Calculated properties

Calculations on C3H10BaNO9P3 (P-1) with r²SCAN+rVV10 yield a second-order elastic constant C44 of 19.2 GPa, a second-order elastic constant C55 of 14.9 GPa, a second-order elastic constant C66 of 14.7 GPa, a second-order elastic constant C14 of 4.9 GPa, a second-order elastic constant C15 of 1.4 GPa and a second-order elastic constant C16 of -5.3 GPa.

Calculations on antiperovskite Co3CuN with DFT (r2SCAN) yield a second-order elastic constant C11 of 415 GPa, a second-order elastic constant C12 of 115 GPa and a second-order elastic constant C44 of 76.4 GPa.

With DFT (r2SCAN), we obtain for NbMo3Ga2C2 (P3m1) a second-order elastic constant C11 of 306 GPa, a second-order elastic constant C12 of 98.1 GPa, a second-order elastic constant C13 of 173 GPa, a second-order elastic constant C33 of 293 GPa, a second-order elastic constant C44 of 143 GPa and a second-order elastic constant C14 of -3.4 GPa.

Calculations on trigonal MgRhBi2 (P-3m1) with DFT (r2SCAN) yield a second-order elastic constant C11 of 98.0 GPa, a second-order elastic constant C12 of 64.3 GPa, a second-order elastic constant C13 of 50.4 GPa, a second-order elastic constant C33 of 94.7 GPa, a second-order elastic constant C44 of 40.7 GPa and a second-order elastic constant C14 of -7.5 GPa.

Calculations on monoclinic Sc3Cu4Ga2 (C2/m) with DFT (r2SCAN) yield a second-order elastic constant C44 of 56.9 GPa, a second-order elastic constant C55 of 53.5 GPa, a second-order elastic constant C66 of 54.1 GPa, a second-order elastic constant C15 of -20.1 GPa, a second-order elastic constant C25 of -13.3 GPa and a second-order elastic constant C35 of -16.5 GPa.

With r²SCAN+rVV10, we obtain for tetragonal BaGaAlS4 (P4/nbm) a second-order elastic constant C11 of 63.3 GPa, a second-order elastic constant C12 of 18.7 GPa, a second-order elastic constant C13 of 18.9 GPa, a second-order elastic constant C33 of 106 GPa, a second-order elastic constant C44 of 19.0 GPa and a second-order elastic constant C66 of 14.5 GPa.

With DFT (r2SCAN), we obtain for monoclinic Ni6Zn5Ga (P2/m) a second-order elastic constant C46 of 21.2 GPa.

Calculations on monoclinic Ag4SiSe4 (Cm) with DFT (r2SCAN) yield a second-order elastic constant C46 of 2.5 GPa.